Simulation summary

We ran rigid-ion Morse (force field) on Ba1 O6 Sr1 Zr2 (R3) and found that its unit-cell volume (hexagonal axes) is 483.4 Å³, its number of formula units Z is 3 and its volume per atom is 16.11 Å³.

When delta-niobium nitride is calculated with r²SCAN, the unit-cell volume is 85.84 Å³ and the number of formula units Z is 4.

When TaW3O12(NO2) (R-3m) is calculated with r2SCAN+U, the unit-cell volume (hexagonal axes, 57 atoms) is 828.8 Å³.

When nickel selenide (F-43m) is calculated with MACE-MPA-0 (machine-learned potential), the unit-cell volume (8 atoms) is 149.5 Å³ and the volume per atom is 18.68 Å³.

We ran WC on ruthenium disulfide (Pnnm) and found that its unit-cell volume (Z = 2) is 90.46 Å³.

We ran r²SCAN on Ca1 Sc1 Zn17 (R3m) and found that its unit-cell volume (hexagonal axes, Z = 3) is 873.2 Å³ and its volume per atom is 15.32 Å³.

We ran PET-OMAD-S (machine-learned potential) on Ge1 N8 Si4 Zr1 (C2/m) and found that its unit-cell volume is 265.7 Å³ and its number of formula units Z is 2.

We ran r2SCAN+rVV10 on NaMo2N3 (P63/mmc) and found that its unit-cell volume (Z = 2) is 124.7 Å³.

We ran r2SCAN+rVV10 on cesium tetraiodogallate (I-42m) and found that its unit-cell volume is 598.3 Å³ and its number of atoms in the cell is 12.

We ran rVV10 on alpha-tin selenide and found that its unit-cell volume (8 atoms) is 230.8 Å³ and its volume per atom is 28.85 Å³.

We ran HSE on Br6 Mn1 Na2 Sn1 (R3) and found that its unit-cell volume (hexagonal axes, 30 atoms) is 912.7 Å³.

When As2 Fe1 V1 (P2_1/m) is calculated with r²SCAN, the unit-cell volume (8 atoms) is 122.0 Å³.

When Cd2 In1 N1 (Cmcm) is calculated with revPBE, the unit-cell volume (Z = 4) is 341.0 Å³.

When Cd2 Cr2 O5 (C2/m) is calculated with r2SCAN+U, the unit-cell volume (Z = 2) is 210.4 Å³.

When SrAg2GeS3Se (P21) is calculated with r²SCAN, the unit-cell volume (16 atoms) is 375.1 Å³ and the volume per atom is 23.44 Å³.

When Be1 Mg1 P4 Sn2 (I-4) is calculated with GGA-PBEsol, the unit-cell volume (Z = 2) is 352.4 Å³.